First-principles data

- La8RhZn2 (space group C2/m): DFT (r2SCAN) field gradient Vzz (Rh) 2.53 ×10²¹ V/m², field gradient's asymmetry (Rh) 0.79, field gradient Vzz (Zn) -2.67 ×10²¹ V/m², field gradient's asymmetry (Zn) 0.30, quadrupole coupling size (Zn) 7.87 MHz, highest NQR line (Zn) 2.32 MHz
- ZrSnSe4 (space group Cmc21), sheet, 2 layers: GW (G₀W₀@r²SCAN) calculated band gap 1.56 eV
- Pm-3m TmTl(111) on P21/c ZrO2(110): r²SCAN+rVV10 shortest distance across 2.12 Å, interface dipole 0.668 eV
- Mo2Re2H3 (space group Pbam), (100) surface: DFT-PBEsol surface energy 2.53 J/m2